Calculations on tellurium substituting for arsenic at the Au(001)/GaAs(001) interface (0.78 × 10¹⁴ atoms per square centimeter) with r²SCAN (remark: an idealized interface; this method failed its lab check on Si and Ge) yield an n-SBH shift relative to the undoped interface of -0.14 eV. With r²SCAN, we obtain for hydrogen in an interstitial site at the interface of a CoSi2(001) film on Si(001), the interface having half a plane of Co atoms (1.69 × 10¹⁴ atoms per square centimeter) (remark: an idealized interface; this method failed its lab check) an n-SBH shift relative to the undoped interface of -0.04 eV.